Task: estimate the r2SCAN result for BaPd3Rh4O12 (Im-3) (remark: metallic, and in good metals electrons carry most of the heat).
Answer: Pugh's ductility index (B/G) 2.70, longitudinal acoustic velocity 6.49 km s⁻¹, transverse sound velocity 3.23 km s⁻¹, Debye sound velocity vD 3.63 km s⁻¹, Debye temp. 486 K and glass limit of κ_lat 1.5 W/(m·K)

Q: What does r2SCAN give for CaMg12 (I4/mmm) (remark: metallic, and in good metals electrons carry most of the heat)?
A: The Pugh's ductility index (B/G) is 1.49, the longitudinal acoustic velocity is 6.31 km s⁻¹, the transverse sound velocity is 3.76 km s⁻¹, the Debye sound velocity vD is 4.16 km s⁻¹, the Debye temp. is 428 K and the glass limit of κ_lat is 0.92 W/(m·K).

Task: estimate the r2SCAN+rVV10 result for Sb4O2S3 (P-1).
Answer: Pugh's ductility index (B/G) 1.90, longitudinal acoustic velocity 2.58 km s⁻¹, transverse sound velocity 1.44 km s⁻¹, Debye sound velocity vD 1.60 km s⁻¹, Debye temp. 165 K and glass limit of κ_lat 0.37 W/(m·K)

Task: estimate the r2SCAN result for B2 AgCd (remark: metallic, and in good metals electrons carry most of the heat).
Answer: Pugh's ductility index (B/G) 4.58, longitudinal acoustic velocity 3.41 km s⁻¹, transverse sound velocity 1.40 km s⁻¹, Debye sound velocity vD 1.59 km s⁻¹, Debye temp. 178 K and glass limit of κ_lat 0.49 W/(m·K)

Task: estimate the r2SCAN result for MnZn6 (Fm-3m) (remark: metallic, and in good metals electrons carry most of the heat).
Answer: Pugh's ductility index (B/G) 1.78, longitudinal acoustic velocity 4.53 km s⁻¹, transverse sound velocity 2.57 km s⁻¹, Debye sound velocity vD 2.85 km s⁻¹, Debye temp. 344 K and glass limit of κ_lat 0.88 W/(m·K)

Q: What does r2SCAN+U give for Fe12O13 (P1)?
A: The Pugh's ductility index (B/G) is 2.41, the longitudinal acoustic velocity is 6.69 km s⁻¹, the transverse sound velocity is 3.46 km s⁻¹, the Debye sound velocity vD is 3.87 km s⁻¹, the Debye temp. is 527 K and the glass limit of κ_lat is 1.6 W/(m·K).

Q: What does r2SCAN give for PdCuGa (P3m1) (remark: metallic, and in good metals electrons carry most of the heat)?
A: The Pugh's ductility index (B/G) is 3.16, the longitudinal acoustic velocity is 4.72 km s⁻¹, the transverse sound velocity is 2.22 km s⁻¹, the Debye sound velocity vD is 2.50 km s⁻¹, the Debye temp. is 312 K and the glass limit of κ_lat is 0.89 W/(m·K).

Q: What does r2SCAN give for Ca2BiSbO6 (R-3)?
A: The Pugh's ductility index (B/G) is 2.10, the longitudinal acoustic velocity is 5.98 km s⁻¹, the transverse sound velocity is 3.23 km s⁻¹, the Debye sound velocity vD is 3.60 km s⁻¹, the Debye temp. is 444 K and the glass limit of κ_lat is 1.2 W/(m·K).

Q: What does r2SCAN+U give for BaMo(BO3)2 (P-1)?
A: The Pugh's ductility index (B/G) is 2.81, the longitudinal acoustic velocity is 5.75 km s⁻¹, the transverse sound velocity is 2.82 km s⁻¹, the Debye sound velocity vD is 3.17 km s⁻¹, the Debye temp. is 405 K and the glass limit of κ_lat is 1.2 W/(m·K).

Q: What does r2SCAN give for La2YCuS5 (Pnma)?
A: The Pugh's ductility index (B/G) is 2.11, the longitudinal acoustic velocity is 5.21 km s⁻¹, the transverse sound velocity is 2.81 km s⁻¹, the Debye sound velocity vD is 3.13 km s⁻¹, the Debye temp. is 332 K and the glass limit of κ_lat is 0.76 W/(m·K).

Q: What does r2SCAN give for Sr3Pd4Zn4 (Immm) (remark: metallic, and in good metals electrons carry most of the heat)?
A: The Pugh's ductility index (B/G) is 2.96, the longitudinal acoustic velocity is 3.78 km s⁻¹, the transverse sound velocity is 1.83 km s⁻¹, the Debye sound velocity vD is 2.05 km s⁻¹, the Debye temp. is 218 K and the glass limit of κ_lat is 0.52 W/(m·K).

Q: What does r2SCAN give for BaCu(CO3)2 (P-1)?
A: The Pugh's ductility index (B/G) is 2.25, the longitudinal acoustic velocity is 3.98 km s⁻¹, the transverse sound velocity is 2.10 km s⁻¹, the Debye sound velocity vD is 2.35 km s⁻¹, the Debye temp. is 296 K and the glass limit of κ_lat is 0.82 W/(m·K).

Task: estimate the r2SCAN result for Mg2Rh3Ga (P-3m1) (remark: metallic, and in good metals electrons carry most of the heat).
Answer: Pugh's ductility index (B/G) 1.90, longitudinal acoustic velocity 5.66 km s⁻¹, transverse sound velocity 3.15 km s⁻¹, Debye sound velocity vD 3.51 km s⁻¹, Debye temp. 432 K and glass limit of κ_lat 1.1 W/(m·K)

Q: What does r2SCAN+U give for AgNiGaF6 (P-31c)?
A: The Pugh's ductility index (B/G) is 3.17, the longitudinal acoustic velocity is 4.20 km s⁻¹, the transverse sound velocity is 1.98 km s⁻¹, the Debye sound velocity vD is 2.23 km s⁻¹, the Debye temp. is 278 K and the glass limit of κ_lat is 0.80 W/(m·K).

When V3Ga (Pm-3n) is measured, the Debye temperature is 310 K (calorimetric, 0 K value, argon-quenched from 1250 °C).
Task: estimate the r2SCAN result for vanadium-gallium (V3Ga) (Cmcm) (remark: metallic, and in good metals electrons carry most of the heat).
Answer: Pugh's ductility index (B/G) 1.83, longitudinal acoustic velocity 6.34 km s⁻¹, transverse sound velocity 3.56 km s⁻¹, Debye sound velocity vD 3.96 km s⁻¹, Debye temp. 495 K and glass limit of κ_lat 1.3 W/(m·K)

Q: What does r2SCAN give for Sc4GaSiO (Cmcm) (remark: metallic, and in good metals electrons carry most of the heat)?
A: The Pugh's ductility index (B/G) is 1.70, the longitudinal acoustic velocity is 6.81 km s⁻¹, the transverse sound velocity is 3.91 km s⁻¹, the Debye sound velocity vD is 4.34 km s⁻¹, the Debye temp. is 492 K and the glass limit of κ_lat is 1.2 W/(m·K).

Task: estimate the r2SCAN result for V2W2Mo3 (C2/m) (remark: metallic, and in good metals electrons carry most of the heat).
Answer: Pugh's ductility index (B/G) 2.41, longitudinal acoustic velocity 5.86 km s⁻¹, transverse sound velocity 3.03 km s⁻¹, Debye sound velocity vD 3.39 km s⁻¹, Debye temp. 409 K and glass limit of κ_lat 1.1 W/(m·K)

Task: estimate the r2SCAN result for La3RuAu2 (Cmmm) (remark: metallic, and in good metals electrons carry most of the heat).
Answer: Pugh's ductility index (B/G) 6.76, longitudinal acoustic velocity 2.97 km s⁻¹, transverse sound velocity 1.04 km s⁻¹, Debye sound velocity vD 1.19 km s⁻¹, Debye temp. 120 K and glass limit of κ_lat 0.33 W/(m·K)

Task: estimate the r2SCAN+rVV10 result for La6CTe5 (C2/m) (remark: metallic, and in good metals electrons carry most of the heat).
Answer: Pugh's ductility index (B/G) 1.99, longitudinal acoustic velocity 3.94 km s⁻¹, transverse sound velocity 2.16 km s⁻¹, Debye sound velocity vD 2.41 km s⁻¹, Debye temp. 227 K and glass limit of κ_lat 0.46 W/(m·K)

Q: What does r2SCAN give for YRh2PdB (P4/mmm) (remark: metallic, and in good metals electrons carry most of the heat)?
A: The Pugh's ductility index (B/G) is 2.35, the longitudinal acoustic velocity is 5.60 km s⁻¹, the transverse sound velocity is 2.92 km s⁻¹, the Debye sound velocity vD is 3.27 km s⁻¹, the Debye temp. is 396 K and the glass limit of κ_lat is 1.1 W/(m·K).

Task: estimate the r2SCAN+rVV10 result for vacancy-ordered double perovskite potassium hexachlorotitanate (Fm-3m).
Answer: Pugh's ductility index (B/G) 1.95, longitudinal acoustic velocity 3.76 km s⁻¹, transverse sound velocity 2.08 km s⁻¹, Debye sound velocity vD 2.31 km s⁻¹, Debye temp. 235 K and glass limit of κ_lat 0.51 W/(m·K)

Task: estimate the r2SCAN+rVV10 result for Cu2HgSiTe2Se2 (C2).
Answer: Pugh's ductility index (B/G) 2.58, longitudinal acoustic velocity 3.84 km s⁻¹, transverse sound velocity 1.94 km s⁻¹, Debye sound velocity vD 2.18 km s⁻¹, Debye temp. 222 K and glass limit of κ_lat 0.51 W/(m·K)

Q: What does r2SCAN+rVV10 give for SrP (P-62m)?
A: The Pugh's ductility index (B/G) is 1.66, the longitudinal acoustic velocity is 5.06 km s⁻¹, the transverse sound velocity is 2.92 km s⁻¹, the Debye sound velocity vD is 3.24 km s⁻¹, the Debye temp. is 317 K and the glass limit of κ_lat is 0.66 W/(m·K).

Task: estimate the r2SCAN result for MgIr2Si (Cmcm) (remark: metallic, and in good metals electrons carry most of the heat).
Answer: Pugh's ductility index (B/G) 2.14, longitudinal acoustic velocity 5.02 km s⁻¹, transverse sound velocity 2.70 km s⁻¹, Debye sound velocity vD 3.01 km s⁻¹, Debye temp. 370 K and glass limit of κ_lat 0.99 W/(m·K)